Computed values

Task: estimate the SCAN result for monoclinic Rb6Tl3As2P [C2, no. 5] (remark: doubtful: it includes the strain energy of another functional's geometry).
Answer: excess enthalpy over a mechanical mixture of Amm2 Rb2TlAs and Amm2 Rb2TlP 0.446 meV/atom